When tetragonal LaCu2Sb2O4S2 (space group I4/mmm) is calculated with r2SCAN+rVV10, the Vzz(La) is -20.7 ×10²¹ V/m², the electric field gradient asymmetry η at the lanthanum nucleus is 0.00, the abs(CQ) for La is 103 MHz, the maximum lanthanum nuclear quadrupole resonance (NQR) frequency is 22.1 MHz, the Vzz(Cu) is 3.30 ×10²¹ V/m² and the electric field gradient asymmetry η at the copper nucleus is 0.00.
When tetragonal Sr4SiAs4 (space group P4_2/nmc) is calculated with r2SCAN+rVV10, the Vzz(As) is 18.6 ×10²¹ V/m², the electric field gradient asymmetry η at the arsenic nucleus is 0.43, the abs(CQ) for As is 140 MHz and the maximum arsenic nuclear quadrupole resonance (NQR) frequency is 72.0 MHz.
We ran r2SCAN meta-GGA on tetragonal Sc2Ni4AlSi3 (space group P-4m2) and found that its Vzz(Sc) is 1.96 ×10²¹ V/m², its electric field gradient asymmetry η at the scandium nucleus is 0.58, its abs(CQ) for Sc is 10.4 MHz, its maximum scandium nuclear quadrupole resonance (NQR) frequency is 2.15 MHz, its Vzz(Al) is -1.27 ×10²¹ V/m² and its electric field gradient asymmetry η at the aluminum nucleus is 0.00.
When tetragonal ScRhZn2 (space group I4/mmm) is calculated with r2SCAN meta-GGA, the Vzz(Zn) is -4.45 ×10²¹ V/m², the electric field gradient asymmetry η at the zinc nucleus is 0.00, the abs(CQ) for Zn is 13.1 MHz and the maximum zinc nuclear quadrupole resonance (NQR) frequency is 3.94 MHz.
We ran r2SCAN+rVV10 on orthorhombic TlHBr (space group Immm) and found that its Vzz(Tl) is -3.25 ×10²¹ V/m², its electric field gradient asymmetry η at the thallium nucleus is 0.46, its Vzz(H) is 3.10 ×10²¹ V/m², its electric field gradient asymmetry η at the hydrogen nucleus is 0.02, its abs(CQ) for H is 0.215 MHz and its maximum hydrogen nuclear quadrupole resonance (NQR) frequency is 0.162 MHz.
We ran r2SCAN+rVV10 on monoclinic K2LiBiCl6 (space group P2_1/c) and found that its Vzz(K) is -0.71 ×10²¹ V/m², its electric field gradient asymmetry η at the potassium nucleus is 0.23, its abs(CQ) for K is 1.04 MHz, its maximum potassium nuclear quadrupole resonance (NQR) frequency is 0.522 MHz, its Vzz(Li) is -0.02 ×10²¹ V/m² and its electric field gradient asymmetry η at the lithium nucleus is 0.67.
When monoclinic LaYCo (space group P2_1/m) is calculated with r2SCAN meta-GGA, the Vzz(La) is -7.54 ×10²¹ V/m², the electric field gradient asymmetry η at the lanthanum nucleus is 0.03, the abs(CQ) for La is 37.5 MHz, the maximum lanthanum nuclear quadrupole resonance (NQR) frequency is 8.04 MHz, the Vzz(Y) is 3.18 ×10²¹ V/m² and the electric field gradient asymmetry η at the yttrium nucleus is 0.61.
When orthorhombic Rb5YO4 (space group Pmmn) is calculated with r2SCAN+rVV10, the Vzz(Y) is 5.23 ×10²¹ V/m² and the electric field gradient asymmetry η at the yttrium nucleus is 0.37.